Formula; Symmetry; Method; Remark; Result
monoclinic VNaCs₂O₄; No. 11; r2SCAN+rVV10; -; bulk modulus 40 GPa
Li2AuCl; Fm-3m; PET-OMat-S (machine-learned potential); without LO-TO splitting; highest zone-center phonon frequency 212 cm⁻¹
triclinic AlInZnSeS₃; No. 1; DFT-PBEsol; -; "transverse speed of sound in a polycrystal 2.404 km/s; elastic Debye temperature 280.4 K"
monoclinic AuCu₂Sc₈; No. 12; DFT (r2SCAN); -; "electrons per atom (filled shells, Sc 3d) 1.9; band centre from the Fermi level (filled shells, Sc 3d) -1.16 eV; electrons per atom (filled shells, Cu 3d) 9.7; band centre from the Fermi level (filled shells, Cu 3d) -3.28 eV; electrons per atom (filled shells, Au 5d) 9.5; band centre from the Fermi level (filled shells, Au 5d) -5.36 eV"